First-principles data

Sc2SnSe4 [C2/m]
functional: optB88-vdW
conventional cell volume: 379.3 Å³
number of formula units Z: 2
volume per atom: 27.10 Å³

tetragonal Ta-Pt compound TaPt [P4/nmm, No. 129]
functional: PET-OMat-S (machine-learned potential)
cell volume V (Z = 2): 67.83 Å³
volume per atom: 16.96 Å³